Computed values

[r2SCAN+U+rVV10] MnWI5 (space group C2221): cell volume V (28 atoms) = 1059 Å³, volume per atom = 37.82 Å³
[r2SCAN] B2Co3In2 (space group #65) (remark: doubtful): cell volume V (14 atoms) = 166.4 Å³